| crystal | space group | case | functional | remark | substitution energy E<sub>sub</sub> [eV] |
|---|---|---|---|---|---|
| Pt2Te3 | R-3m | Cd substituting for Pt (next to 3 Pt and 3 Te), 1 in 16 | MACE-MPA-0 (machine-learned potential) | doubtful: it includes the strain energy of another functional's geometry | 1.11 |